CoAsS (No. 31); r2SCAN; unit cell volume: 88.14 Å³; number of atoms in the cell: 6
Ba2ReO4 (No. 139); r²SCAN+rVV10; unit cell volume: 215.2 Å³; number of formula units Z: 2
Th2FeSi3 (No. 191); r2SCAN; cell volume (12 atoms): 241.3 Å³; volume per atom: 20.11 Å³
B4AsN3 (No. 215); r²SCAN+rVV10; unit cell volume (Z = 1): 61.58 Å³
TlPS2TeSe (No. 1); r2SCAN; cell volume V (Z = 1): 179.3 Å³
Sc2GaP (Cmcm); HISS; unit cell volume: 310.4 Å³; number of atoms in the cell: 16
Hf2RuPd (No. 225); PET-OMat-S (machine-learned potential); conventional cell volume (16 atoms): 282.9 Å³; volume per atom: 17.68 Å³
TaFeCoSi (No. 216); PET-OMat-S (machine-learned potential); cell volume V: 202.1 Å³; number of atoms in the cell: 16
HfNAt (No. 59); r²SCAN+rVV10; volume of the unit cell: 148.5 Å³; number of formula units Z: 2
AlB2-type TiB2 (No. 191); r2SCAN; conventional cell volume: 25.62 Å³; number of atoms in the cell: 3
BIn3N3P (No. 38); PET-OMat-S (machine-learned potential); cell volume: 242.0 Å³; number of formula units Z: 2; volume per atom: 15.13 Å³
Sc2Mg3Si3 (No. 193); r2SCAN; cell volume V: 316.0 Å³; number of formula units Z: 2